Computed values

With HSE06, we obtain for the (100) monoclinic NO5Sc5 surface (space group C2/m) (9.4 Å thick film) (remark: doubtful: it includes the strain energy of another functional's geometry) a surface energy of 2.5 J m⁻².

Calculations on the (0001) surface of Sr3IrN3 (space group P63/m) (10.5 Å film) with PET-MAD-S 1.6 (machine-learned potential) yield a surface energy of 0.7 J m⁻².

Calculations on the (011) orthorhombic Co2CuY2 surface (space group Immm) with r2SCAN yield a surface energy of 1.4 J m⁻².

Calculations on the (21-31) surface of LuFe4B (space group P6/mmm) with r2SCAN yield a surface energy of 2.5 J m⁻².

Calculations on the (100) surface of MgCuZn2Se4 (space group I-42m) (11.2 Å film) with PET-OMat-S (machine-learned potential) yield a surface energy of 0.4 J m⁻².

With r2SCAN, we obtain for the (021) monoclinic CrN48W7Zr24 surface (space group Cm) (nonmagnetic calculation) a surface energy of 1.0 J m⁻².

Calculations on the (010) orthorhombic SnV3 surface (space group Cmcm) with r2SCAN yield a surface energy of 1.4 J m⁻².

Calculations on the (130) surface of BiTi8O7 (space group Cmmm) (ending in half a plane of Bi over O) with r2SCAN yield a surface energy of 1.4 J m⁻².

With r2SCAN, we obtain for the (210) orthorhombic NO3TaTi surface (space group P212121) a surface energy of 1.5 J m⁻².

Calculations on the (110) tetragonal Au3Hf2 surface (space group I4/mmm) (4.9 Å thick film) with PBEsol yield a surface energy of 1.5 J m⁻².

With r2SCAN+U+rVV10, we obtain for the (010) orthorhombic CuMgO2 surface (space group Cmme) a surface energy of 1.4 J m⁻².

With r2SCAN+rVV10, we obtain for the (11-20) rhombohedral MgNNa surface (space group R3m) a surface energy of 1.2 J m⁻².